DFT-r2SCAN predicts that CaCuP (P63/mmc, No. 194) has a heat capacity per unit mass at 300 K of 0.523 J/g·K.
DFT-r2SCAN gives ZnInGaO4 (R3m, No. 160) a heat capacity per unit mass at 300 K of 0.438 J/g·K.